Simulation summary

CrF6KPb (P-31c, trigonal) by HSE06 => maximum magnitude of the atomic-sphere moment μ(Cr) 2.44 μ_B
Sr2CuO2Br2 (I4/mmm) by HSE06 => maximum magnitude of the atomic-sphere moment μ(Cu) 0.67 μ_B
Mg(BF4)3 (P63/m) by HSE06 => maximum magnitude of the atomic-sphere moment μ(F) 0.14 μ_B
Na2AgPbF8 (Cmmm) by HSE06 => maximum magnitude of the atomic-sphere moment μ(Ag) 0.58 μ_B, maximum magnitude of the atomic-sphere moment μ(F) 0.12 μ_B
Br4CoTl2 (P21/m, monoclinic) by HSE06 => maximum magnitude of the atomic-sphere moment μ(Co) 2.59 μ_B
Ce2OCl3 (C2/m) by HSE06 => maximum magnitude of the atomic-sphere moment μ(Ce) 0.97 μ_B
F6In3V (Pnnm, orthorhombic) by HSE06 => maximum magnitude of the atomic-sphere moment μ(V) 1.53 μ_B
Cu2Mg7O9 (P-1, triclinic) by HSE06 => maximum magnitude of the atomic-sphere moment μ(Cu) 0.74 μ_B
La3O7Pt (Cmcm, orthorhombic) by HSE06 => maximum magnitude of the atomic-sphere moment μ(Pt) 0.39 μ_B, maximum magnitude of the atomic-sphere moment μ(O) 0.11 μ_B
O9Ti5 (P1, triclinic) by HSE06 => maximum magnitude of the atomic-sphere moment μ(Ti) 0.65 μ_B
CuO14S2Te2Tm2 (P-1, triclinic) by HSE06 (remark: 4f moments left out) => maximum magnitude of the atomic-sphere moment μ(Cu) 0.76 μ_B
Y5Co2O12 (P1) by HSE06 => maximum magnitude of the atomic-sphere moment μ(Co) 1.66 μ_B, maximum magnitude of the atomic-sphere moment μ(O) 0.10 μ_B
Ni3Pd3S8 (R-3m, rhombohedral) by HSE06 => maximum magnitude of the atomic-sphere moment μ(Ni) 0.98 μ_B, maximum magnitude of the atomic-sphere moment μ(Pd) 0.49 μ_B, maximum magnitude of the atomic-sphere moment μ(S) 0.15 μ_B
F5O2Rb3 (Cc, monoclinic) by HSE06 => maximum magnitude of the atomic-sphere moment μ(O) 0.56 μ_B, maximum magnitude of the atomic-sphere moment μ(F) 0.49 μ_B
AuNiO4Rb2 (Cm, monoclinic) by HSE06 => maximum magnitude of the atomic-sphere moment μ(Ni) 0.82 μ_B
RbNpVBr6 (P-31c) by HSE06 => maximum magnitude of the atomic-sphere moment μ(Np) 3.77 μ_B, maximum magnitude of the atomic-sphere moment μ(V) 2.60 μ_B